Simulation summary

1. Pt-Rh compound PtRh (R-3m, no. 166): HSE06 cell volume (hexagonal axes, Z = 3) 85.88 Å³, volume per atom 14.31 Å³
2. Sr(N3)2 (Fddd, no. 70): PBE0 cell volume (56 atoms) 851.2 Å³, volume per atom 15.20 Å³
3. BaW3Se3 (P63/m): PBEsol cell volume 306.9 Å³, number of atoms in the cell 14
4. AlPSSe3 (P1, no. 1): PET-OMAD-S (machine-learned potential) cell volume 147.1 Å³, number of formula units Z 1
5. GeSi4C5 (P3m1, no. 156): PBE cell volume 109.1 Å³, number of atoms in the cell 10
6. lithium silver copper sulfide LiAgCuS2 (C2/m, no. 12): SevenNet-0 (machine-learned potential) cell volume 195.6 Å³, number of formula units Z 2
7. Ti-Co compound TiCo8 (I4/mmm, no. 139): PBEsol cell volume 193.3 Å³, number of atoms in the cell 18
8. Ba2InSbO6 (P4/mmm, no. 123): PET-MAD-S 1.6 (machine-learned potential) cell volume 144.6 Å³, number of formula units Z 1
9. MgLa2SiS6 (R-3, no. 148): PBEsol+D3 cell volume (hexagonal axes) 606.4 Å³, number of atoms in the cell 30
10. thorium titanium hydride ThTi2H6 (R-3m, no. 166): PBEsol cell volume (hexagonal axes, 54 atoms) 472.5 Å³
11. Ag-Al compound AgAl5 (C2/m, no. 12): PBEsol cell volume 195.8 Å³, number of formula units Z 2
12. Y2HfWO8 (C2): r²SCAN cell volume (Z = 2) 296.6 Å³
13. tantalum tungsten molybdenum sulfide TaW17MoS35 (Cm, no. 8): optB86b-vdW cell volume (Z = 2) 1939 Å³
14. beta-ZrSi (Cmcm, no. 63): PBEsol cell volume 137.9 Å³, number of atoms in the cell 8
15. magnesium zinc oxide MgZnO2 (P3m1, no. 156): r²SCAN cell volume (4 atoms) 47.23 Å³, volume per atom 11.81 Å³
16. lithium platinum silicide Li2PtSi3 (P6_3/mmc, no. 194): r²SCAN cell volume 172.6 Å³, number of formula units Z 2, volume per atom 14.38 Å³
17. AuCu3-type YIn3: PBE cell volume 100.7 Å³, number of formula units Z 1
18. cesium silver bromide CsAgBr2 (Cmcm, no. 63): r²SCAN cell volume (Z = 4) 550.1 Å³, volume per atom 34.38 Å³
19. Na2TlFe3O6 (P1): r²SCAN cell volume (Z = 1) 191.2 Å³, volume per atom 15.93 Å³
20. Mg-Au compound Mg3Au (P6_3/mmc, no. 194): r²SCAN cell volume 160.1 Å³, number of atoms in the cell 8
21. MoAlO4 (Cmmm): MS0 cell volume 118.7 Å³, number of formula units Z 2
22. magnesium scandium carbide MgSc2C (R-3m, no. 166): HSE12s cell volume (hexagonal axes) 231.3 Å³, number of atoms in the cell 12
23. scandium niobium selenide ScNb2Se (P4/nmm, no. 129): r²SCAN cell volume (8 atoms) 160.4 Å³, volume per atom 20.05 Å³
24. Ca6HgPoO2 (Fm-3m, no. 225): r²SCAN cell volume 907.2 Å³, number of formula units Z 4